First-principles data

| Crystal | Space group | Theory | Result |
|---|---|---|---|
| NiRh$_{2}$B$_{2}$ | #15 | r²SCAN | interband part of Im ε(ω) at a photon energy of 3 eV 14; interband part of Im ε(ω) at a photon energy of 5 eV 8.4 |
| Ta$_{4}$SnC$_{2}$As | #187 | r²SCAN | interband part of Im ε(ω) at a photon energy of 3 eV 13; interband part of Im ε(ω) at a photon energy of 5 eV 12 |
| AlTa$_{4}$S$_{8}$ | #216 | r²SCAN | interband part of Im ε(ω) at a photon energy of 0.5 eV 4.3; interband part of Im ε(ω) at a photon energy of 0.75 eV 1.0; interband part of Im ε(ω) at a photon energy of 1 eV 4.3; interband part of Im ε(ω) at a photon energy of 1.25 eV 6.9; interband part of Im ε(ω) at a photon energy of 1.5 eV 1.5; interband part of Im ε(ω) at a photon energy of 2 eV 3.7 |
| Ba3Mg2Bi4 | C2/m | r2SCAN+rVV10 | interband part of Im ε(ω) at a photon energy of 0.5 eV 1.8; interband part of Im ε(ω) at a photon energy of 0.75 eV 1.6; interband part of Im ε(ω) at a photon energy of 1 eV 1.6; interband part of Im ε(ω) at a photon energy of 1.25 eV 1.7; interband part of Im ε(ω) at a photon energy of 1.5 eV 2.7; interband part of Im ε(ω) at a photon energy of 2 eV 8.6 |
| Zr$_{5}$Bi | #65 | r²SCAN | interband part of Im ε(ω) at a photon energy of 0.5 eV 88; interband part of Im ε(ω) at a photon energy of 0.75 eV 60; interband part of Im ε(ω) at a photon energy of 1 eV 43; interband part of Im ε(ω) at a photon energy of 1.25 eV 34; interband part of Im ε(ω) at a photon energy of 1.5 eV 24; interband part of Im ε(ω) at a photon energy of 2 eV 19 |
| Hf4CN2 | C2/m | r²SCAN | interband part of Im ε(ω) at a photon energy of 0.5 eV 28; interband part of Im ε(ω) at a photon energy of 0.75 eV 28; interband part of Im ε(ω) at a photon energy of 1 eV 24; interband part of Im ε(ω) at a photon energy of 1.25 eV 20; interband part of Im ε(ω) at a photon energy of 1.5 eV 16; interband part of Im ε(ω) at a photon energy of 2 eV 15 |
| Nd$_{5}$Co$_{19}$B$_{6}$ | #191 | r²SCAN | interband part of Im ε(ω) at a photon energy of 0.5 eV 88; interband part of Im ε(ω) at a photon energy of 0.75 eV 59; interband part of Im ε(ω) at a photon energy of 1 eV 45; interband part of Im ε(ω) at a photon energy of 1.25 eV 35; interband part of Im ε(ω) at a photon energy of 1.5 eV 32; interband part of Im ε(ω) at a photon energy of 2 eV 23 |
| Hf6RhAl2 | P-62m | r²SCAN | interband part of Im ε(ω) at a photon energy of 3 eV 17; interband part of Im ε(ω) at a photon energy of 5 eV 10 |
| Ca2RhPtZn | Imm2 | r²SCAN | interband part of Im ε(ω) at a photon energy of 0.5 eV 33; interband part of Im ε(ω) at a photon energy of 0.75 eV 29; interband part of Im ε(ω) at a photon energy of 1 eV 19; interband part of Im ε(ω) at a photon energy of 1.25 eV 15; interband part of Im ε(ω) at a photon energy of 1.5 eV 16; interband part of Im ε(ω) at a photon energy of 2 eV 12 |
| CaRh2Sn2 | I4/mmm | r²SCAN | interband part of Im ε(ω) at a photon energy of 0.5 eV 37; interband part of Im ε(ω) at a photon energy of 0.75 eV 25; interband part of Im ε(ω) at a photon energy of 1 eV 22; interband part of Im ε(ω) at a photon energy of 1.25 eV 23; interband part of Im ε(ω) at a photon energy of 1.5 eV 22; interband part of Im ε(ω) at a photon energy of 2 eV 14 |
| Ba$_{2}$Au$_{6}$SiBi | #166 | r²SCAN | interband part of Im ε(ω) at a photon energy of 0.5 eV 46; interband part of Im ε(ω) at a photon energy of 0.75 eV 34; interband part of Im ε(ω) at a photon energy of 1 eV 27; interband part of Im ε(ω) at a photon energy of 1.25 eV 32; interband part of Im ε(ω) at a photon energy of 1.5 eV 26; interband part of Im ε(ω) at a photon energy of 2 eV 18 |
| La2CuSi3 | Fmmm | r²SCAN | interband part of Im ε(ω) at a photon energy of 3 eV 15; interband part of Im ε(ω) at a photon energy of 5 eV 8.8 |
| Rh$_{3}$PdB$_{2}$ | #6 | r²SCAN | interband part of Im ε(ω) at a photon energy of 3 eV 10; interband part of Im ε(ω) at a photon energy of 5 eV 9.9 |
| SrMgAu4Zn2 | R-3m | r²SCAN | interband part of Im ε(ω) at a photon energy of 3 eV 9.3; interband part of Im ε(ω) at a photon energy of 5 eV 3.5 |
| Y$_{2}$AgZn$_{3}$ | #69 | r²SCAN | interband part of Im ε(ω) at a photon energy of 3 eV 5.1; interband part of Im ε(ω) at a photon energy of 5 eV 7.2 |
| CaScIn$_{2}$ | #123 | r²SCAN | interband part of Im ε(ω) at a photon energy of 3 eV 12; interband part of Im ε(ω) at a photon energy of 5 eV 6.5 |
| Sc$_{2}$Ni$_{2}$Bi | #127 | r²SCAN | interband part of Im ε(ω) at a photon energy of 3 eV 17; interband part of Im ε(ω) at a photon energy of 5 eV 8.0 |
| ZnNiTe | #160 | r2SCAN+rVV10 | interband part of Im ε(ω) at a photon energy of 0.5 eV 19; interband part of Im ε(ω) at a photon energy of 0.75 eV 23; interband part of Im ε(ω) at a photon energy of 1 eV 7.7; interband part of Im ε(ω) at a photon energy of 1.25 eV 4.7; interband part of Im ε(ω) at a photon energy of 1.5 eV 8.7; interband part of Im ε(ω) at a photon energy of 2 eV 13 |
| Ba$_{2}$Ag$_{5}$Zn$_{4}$ | #12 | r²SCAN | interband part of Im ε(ω) at a photon energy of 3 eV 6.2; interband part of Im ε(ω) at a photon energy of 5 eV 3.6 |
| Sr$_{2}$Pt$_{3}$AgBi$_{4}$ | #115 | r2SCAN+rVV10 | interband part of Im ε(ω) at a photon energy of 3 eV 12; interband part of Im ε(ω) at a photon energy of 5 eV 8.0 |
| Rh$_{2}$PtSn$_{4}$ | #12 | r²SCAN | interband part of Im ε(ω) at a photon energy of 3 eV 15; interband part of Im ε(ω) at a photon energy of 5 eV 9.3 |
| NiBi2 | Pnma | r2SCAN+rVV10 | interband part of Im ε(ω) at a photon energy of 3 eV 20; interband part of Im ε(ω) at a photon energy of 5 eV 7.3 |
| Ni$_{6}$GeAs | #123 | r²SCAN | interband part of Im ε(ω) at a photon energy of 3 eV 9.4; interband part of Im ε(ω) at a photon energy of 5 eV 9.5 |
| HfZrPdAu | P4mm | r²SCAN | interband part of Im ε(ω) at a photon energy of 0.5 eV 19; interband part of Im ε(ω) at a photon energy of 0.75 eV 39; interband part of Im ε(ω) at a photon energy of 1 eV 41; interband part of Im ε(ω) at a photon energy of 1.25 eV 30; interband part of Im ε(ω) at a photon energy of 1.5 eV 26; interband part of Im ε(ω) at a photon energy of 2 eV 14 |
| ScCo3B2 | P6/mmm | r²SCAN | interband part of Im ε(ω) at a photon energy of 0.5 eV 64; interband part of Im ε(ω) at a photon energy of 0.75 eV 36; interband part of Im ε(ω) at a photon energy of 1 eV 33; interband part of Im ε(ω) at a photon energy of 1.25 eV 34; interband part of Im ε(ω) at a photon energy of 1.5 eV 28; interband part of Im ε(ω) at a photon energy of 2 eV 19 |
| Ca$_{2}$ScRh$_{5}$Si$_{2}$ | #127 | r²SCAN | interband part of Im ε(ω) at a photon energy of 3 eV 8.3; interband part of Im ε(ω) at a photon energy of 5 eV 9.3 |
| Ca$_{3}$Cu$_{7}$Ag$_{2}$ | #166 | r²SCAN | interband part of Im ε(ω) at a photon energy of 3 eV 6.2; interband part of Im ε(ω) at a photon energy of 5 eV 4.6 |
| LaIn$_{5}$Al | #123 | r²SCAN | interband part of Im ε(ω) at a photon energy of 3 eV 13; interband part of Im ε(ω) at a photon energy of 5 eV 4.8 |
| YAg$_{6}$Zn$_{6}$ | #71 | r²SCAN | interband part of Im ε(ω) at a photon energy of 3 eV 7.6; interband part of Im ε(ω) at a photon energy of 5 eV 5.6 |
| RbHgSb | #194 | r2SCAN+rVV10 | interband part of Im ε(ω) at a photon energy of 0.5 eV 11; interband part of Im ε(ω) at a photon energy of 0.75 eV 8.3; interband part of Im ε(ω) at a photon energy of 1 eV 8.5; interband part of Im ε(ω) at a photon energy of 1.25 eV 6.6; interband part of Im ε(ω) at a photon energy of 1.5 eV 5.7; interband part of Im ε(ω) at a photon energy of 2 eV 6.2 |
| Sr$_{2}$Pd$_{4}$Ga$_{3}$Si | #115 | r²SCAN | interband part of Im ε(ω) at a photon energy of 3 eV 4.9; interband part of Im ε(ω) at a photon energy of 5 eV 5.1 |
| Ti$_{6}$C$_{3}$O$_{2}$N | #12 | r²SCAN | interband part of Im ε(ω) at a photon energy of 3 eV 6.7; interband part of Im ε(ω) at a photon energy of 5 eV 9.5 |